DFT results

| Formula | Symmetry | Case | Method | Remark | Result |
|---|---|---|---|---|---|
| CdGaSbS | R3m | Ni on Ga's site, in the growth that favours it most | r2SCAN+rVV10 with HSE06 band edges | - | formation energy with Fermi level at valence band top (charge 0) 1.84 eV; formation energy with Fermi level at valence band top (charge -1) 2.04 eV; formation energy with Fermi level at valence band top (charge -2) 3.14 eV |
| Rb₂Cd(SeO₃)₂ | No. 166 | C substituting for O, in the growth limit that most favours this defect | r2SCAN with HSE06 band edges | further charges may be stable | formation energy with Fermi level at valence band top (charge 0) 1.89 eV |